Simulation summary

Within DFT-r2SCAN, Ti2CoPd in P4/mmm is found to have a states at the Fermi level per eV per atom of its element (Ti 3d) of 1.36, a states at the Fermi level per eV per atom of its element (Co 3d) of 0.29 and a states at the Fermi level per eV per atom of its element (Pd 4d) of 0.32. V15Au in Pmmm was studied in DFT-r2SCAN, where its states at the Fermi level per eV per atom of its element (V 3d) equals 1.02 and its states at the Fermi level per eV per atom of its element (Au 5d) equals 0.15. Within r2SCAN+rVV10, iron chromium telluride (FeCrTe₄) in P2/m, No. 10 is found to have a states at the Fermi level per eV per atom of its element (Fe 3d) of 0.52, a states at the Fermi level per eV per atom of its element (Cr 3d) of 0.19, a states at the Fermi level per eV per atom of its element (Te 5s) of 0.006 and a states at the Fermi level per eV per atom of its element (Te 5p) of 0.39. the Ca-Mg-In compound Ca₂MgIn₅ in I4/mmm, No. 139 was studied in DFT-r2SCAN, where its states at the Fermi level per eV per atom of its element (Ca 3d) equals 0.45, its states at the Fermi level per eV per atom of its element (In 5s) equals 0.063 and its states at the Fermi level per eV per atom of its element (In 5p) equals 0.35. Within DFT-r2SCAN, MgGa2Ge2 in P-3m1 is found to have a states at the Fermi level per eV per atom of its element (Ga 4s) of 0.13, a states at the Fermi level per eV per atom of its element (Ga 4p) of 0.092, a states at the Fermi level per eV per atom of its element (Ge 4s) of 0.045 and a states at the Fermi level per eV per atom of its element (Ge 4p) of 0.28. titanium tantalum copper silicide (TiTaCu₂Si₄) in P4mm, No. 99 was studied in DFT-r2SCAN, where its states at the Fermi level per eV per atom of its element (Ti 3d) equals 0.46, its states at the Fermi level per eV per atom of its element (Ta 5d) equals 0.32, its states at the Fermi level per eV per atom of its element (Cu 3d) equals 0.041 and its states at the Fermi level per eV per atom of its element (Si 3p) equals 0.085. Within r2SCAN+rVV10, Cs5PtSb2 in R-3m is found to have a states at the Fermi level per eV per atom of its element (Pt 5d) of 1.16, a states at the Fermi level per eV per atom of its element (Sb 5s) of 0.004 and a states at the Fermi level per eV per atom of its element (Sb 5p) of 1.25. Within DFT-r2SCAN, the Ca-Cu-Zn compound CaCuZn₄ in Pmma, No. 51 is found to have a states at the Fermi level per eV per atom of its element (Ca 3d) of 0.60, a states at the Fermi level per eV per atom of its element (Cu 3d) of 0.059 and a states at the Fermi level per eV per atom of its element (Zn 3d) of 0.007. Mg4AuBi in Pmc21 was studied in DFT-r2SCAN, where its states at the Fermi level per eV per atom of its element (Au 5d) equals 0.024, its states at the Fermi level per eV per atom of its element (Bi 6s) equals 0.012 and its states at the Fermi level per eV per atom of its element (Bi 6p) equals 0.20. Within DFT-r2SCAN, PtSbSe in P2₁3, No. 198 is found to have a states at the Fermi level per eV per atom of its element (Pt 5d) of 0.49, a states at the Fermi level per eV per atom of its element (Sb 5s) of 0.13, a states at the Fermi level per eV per atom of its element (Sb 5p) of 0.23 and a states at the Fermi level per eV per atom of its element (Se 4p) of 0.38. Within DFT-r2SCAN, zirconium zinc oxide (Zr₄ZnO₂) in Cmcm, No. 63 is found to have a states at the Fermi level per eV per atom of its element (Zr 4d) of 0.60, a states at the Fermi level per eV per atom of its element (Zn 3d) of 0.021 and a states at the Fermi level per eV per atom of its element (O 2p) of 0.055. strontium magnesium silicide (SrMgSi₂) in Pnma, No. 62 was studied in DFT-r2SCAN, where its states at the Fermi level per eV per atom of its element (Sr 4d) equals 0.45 and its states at the Fermi level per eV per atom of its element (Si 3p) equals 0.21. Within DFT-r2SCAN, yttrium platinum sulfide (Y₇PtS₅) in Cmcm, No. 63 is found to have a states at the Fermi level per eV per atom of its element (Y 4d) of 0.64, a states at the Fermi level per eV per atom of its element (Pt 5d) of 0.17 and a states at the Fermi level per eV per atom of its element (S 3p) of 0.069. Y5RuRh4 in P4/mmm was studied in DFT-r2SCAN, where its states at the Fermi level per eV per atom of its element (Y 4d) equals 0.27, its states at the Fermi level per eV per atom of its element (Ru 4d) equals 0.28 and its states at the Fermi level per eV per atom of its element (Rh 4d) equals 0.30. the Mg-Cu-Au-In compound MgCuAuIn in F4̄3m, No. 216 was studied in DFT-r2SCAN, where its states at the Fermi level per eV per atom of its element (Cu 3d) equals 0.055, its states at the Fermi level per eV per atom of its element (Au 5d) equals 0.059, its states at the Fermi level per eV per atom of its element (In 5s) equals 0.064 and its states at the Fermi level per eV per atom of its element (In 5p) equals 0.40. ZrP₂Se in Pm, No. 6 was studied in r2SCAN+rVV10, where its states at the Fermi level per eV per atom of its element (Zr 4d) equals 0.074, its states at the Fermi level per eV per atom of its element (P 3p) equals 0.047 and its states at the Fermi level per eV per atom of its element (Se 4p) equals 0.019. Within r2SCAN+rVV10, mercury niobium chloride (Hg₂NbCl₅) in I4mm, No. 107 is found to have a states at the Fermi level per eV per atom of its element (Hg 5d) of 0.004, a states at the Fermi level per eV per atom of its element (Nb 4d) of 1.00 and a states at the Fermi level per eV per atom of its element (Cl 3p) of 0.095. the W-Fe-Ir compound WFe₃Ir₄ in C2/m, No. 12 was studied in DFT-r2SCAN, where its states at the Fermi level per eV per atom of its element (W 5d) equals 0.64, its states at the Fermi level per eV per atom of its element (Fe 3d) equals 0.59 and its states at the Fermi level per eV per atom of its element (Ir 5d) equals 0.49. Within DFT-r2SCAN, Ga5Sn in Cmmm is found to have a states at the Fermi level per eV per atom of its element (Ga 4s) of 0.10, a states at the Fermi level per eV per atom of its element (Ga 4p) of 0.23, a states at the Fermi level per eV per atom of its element (Sn 5s) of 0.081 and a states at the Fermi level per eV per atom of its element (Sn 5p) of 0.31. the Sc-Pd-Ag compound ScPd₆Ag in P4/mmm, No. 123 was studied in DFT-r2SCAN, where its states at the Fermi level per eV per atom of its element (Sc 3d) equals 0.26, its states at the Fermi level per eV per atom of its element (Pd 4d) equals 0.87 and its states at the Fermi level per eV per atom of its element (Ag 4d) equals 0.10. Within DFT-r2SCAN, MgTiNb in Cmme is found to have a states at the Fermi level per eV per atom of its element (Ti 3d) of 1.15 and a states at the Fermi level per eV per atom of its element (Nb 4d) of 0.95. Within DFT-r2SCAN, Ti₄SnSbN₂ in P6̄m2, No. 187 is found to have a states at the Fermi level per eV per atom of its element (Ti 3d) of 0.99, a states at the Fermi level per eV per atom of its element (Sn 5s) of 0.037, a states at the Fermi level per eV per atom of its element (Sn 5p) of 0.24, a states at the Fermi level per eV per atom of its element (Sb 5s) of 0.016, a states at the Fermi level per eV per atom of its element (Sb 5p) of 0.52 and a states at the Fermi level per eV per atom of its element (N 2p) of 0.071. the Y-Ag-Zn-Al compound YAgZnAl in F4̄3m, No. 216 was studied in DFT-r2SCAN, where its states at the Fermi level per eV per atom of its element (Y 4d) equals 0.48, its states at the Fermi level per eV per atom of its element (Ag 4d) equals 0.036, its states at the Fermi level per eV per atom of its element (Zn 3d) equals 0.007 and its states at the Fermi level per eV per atom of its element (Al 3p) equals 0.23. Within r2SCAN+rVV10, silver protactinium chloride (Ag₆PaCl₁₂) in R3̄, No. 148 is found to have a states at the Fermi level per eV per atom of its element (Ag 4d) of 0.70, a states at the Fermi level per eV per atom of its element (Pa 6d) of 0.048, a states at the Fermi level per eV per atom of its element (Pa 5f) of 0.11 and a states at the Fermi level per eV per atom of its element (Cl 3p) of 0.36. Within r2SCAN+rVV10, copper zinc tin selenide (CuZn₂SnSe₄) in I4̄2m, No. 121 is found to have a states at the Fermi level per eV per atom of its element (Cu 3d) of 0.20, a states at the Fermi level per eV per atom of its element (Zn 3d) of 0.008, a states at the Fermi level per eV per atom of its element (Sn 5s) of 0.72, a states at the Fermi level per eV per atom of its element (Sn 5p) of 0.049 and a states at the Fermi level per eV per atom of its element (Se 4p) of 0.45. Mg2Ag12Ga7 in P-3 was studied in DFT-r2SCAN, where its states at the Fermi level per eV per atom of its element (Ag 4d) equals 0.067, its states at the Fermi level per eV per atom of its element (Ga 4s) equals 0.095 and its states at the Fermi level per eV per atom of its element (Ga 4p) equals 0.51. the Sr-Sc-Zn-Sn compound Sr₂ScZn₃Sn₄ in P4̄m2, No. 115 was studied in DFT-r2SCAN, where its states at the Fermi level per eV per atom of its element (Sr 4d) equals 0.31, its states at the Fermi level per eV per atom of its element (Sc 3d) equals 1.15, its states at the Fermi level per eV per atom of its element (Zn 3d) equals 0.007, its states at the Fermi level per eV per atom of its element (Sn 5s) equals 0.048 and its states at the Fermi level per eV per atom of its element (Sn 5p) equals 0.20. chromium boride (CrB₄) in Pnnm, No. 58 was studied in DFT-r2SCAN, where its states at the Fermi level per eV per atom of its element (Cr 3d) equals 0.26 and its states at the Fermi level per eV per atom of its element (B 2p) equals 0.024. Within DFT-r2SCAN, MnNiAl2 in P4/mmm is found to have a states at the Fermi level per eV per atom of its element (Mn 3d) of 0.72, a states at the Fermi level per eV per atom of its element (Ni 3d) of 0.46 and a states at the Fermi level per eV per atom of its element (Al 3p) of 0.23. palladium antimonide (PdSb) in P2₁/m, No. 11 was studied in DFT-r2SCAN, where its states at the Fermi level per eV per atom of its element (Pd 4d) equals 0.28, its states at the Fermi level per eV per atom of its element (Sb 5s) equals 0.083 and its states at the Fermi level per eV per atom of its element (Sb 5p) equals 0.50. scandium osmium oxide (Sc₃OsO) in Cmcm, No. 63 was studied in DFT-r2SCAN, where its states at the Fermi level per eV per atom of its element (Sc 3d) equals 0.81, its states at the Fermi level per eV per atom of its element (Os 5d) equals 0.27 and its states at the Fermi level per eV per atom of its element (O 2p) equals 0.030. Within DFT-r2SCAN, La2PdSn4 in Amm2 is found to have a states at the Fermi level per eV per atom of its element (La 5d) of 0.50, a states at the Fermi level per eV per atom of its element (La 4f) of 0.082, a states at the Fermi level per eV per atom of its element (Pd 4d) of 0.19, a states at the Fermi level per eV per atom of its element (Sn 5s) of 0.033 and a states at the Fermi level per eV per atom of its element (Sn 5p) of 0.29.